At the r2SCAN+D3(BJ) level, Te2As2S [R-3m] shows a volume of the unit cell (hexagonal axes, 15 atoms) of 380.9 Å³. At the r2SCAN+rVV10 level, Y4BBr6 [Pbam, no. 55] shows a cell volume (Z = 2) of 684.2 Å³. At the DFT (r2SCAN) level, AgAcPH [P4/nmm, no. 129] shows a unit-cell volume (Z = 2) of 152.8 Å³ and a volume per atom of 19.10 Å³. According to r2SCAN+rVV10, Ga2GeTe [I-42d] has a volume of the unit cell of 418.4 Å³, a number of atoms in the cell of 16 and a volume per atom of 26.15 Å³.